Computed values

Bi2MoO6 [Pca21], gap: G0W0 by MPB, on r2SCAN with the gap of G0W0 from r2SCAN => min. wavelength for anomalous dispersion (negative β_2) in a waveguide 623 nm